First-principles data

We ran revPBE on orthorhombic NiNb₂O₆ (nickel niobate) (Pbcn) and found that its spin moment of Ni is 1.56 μB.
When Ni2P (P-62m) is calculated with revPBE, the spin moment of Ni is 0.00 μB.